First-principles data

Mg2GdAg9 (space group P63/mmc)
functional: PBE+U
conventional cell volume: 488.6 Å³
number of atoms in the cell: 24

Sr2PtZn (space group Amm2)
functional: DFT (PBEsol)
conventional cell volume (8 atoms): 220.4 Å³